Simulation summary

[r2SCAN+rVV10] tetragonal Ba2TaSe2S2 (I4/mmm): Drude plasma frequency = 2.57 eV, root mean square (RMS) electron velocity on the Fermi surface = 5.34 ×10⁵ m/s, resistivity–mean free path product (ρλ) = 43.2 ×10⁻¹⁶ Ω m², lowest plasma frequency ωp = 0.17 eV, max. plasma freq. = 3.14 eV, ρ0λ along the best axis = 28.8 ×10⁻¹⁶ Ω m²
[r2SCAN+rVV10] monoclinic strontium yttrium neptunium sulfide Sr2YNpS6 (P2_1/c): E_above_hull = 80 meV per atom, cohesion energy = 5.26 eV/atom, mass per unit volume = 4.52 g/cm^3, SOC-corrected formation energy = -2.114 eV/atom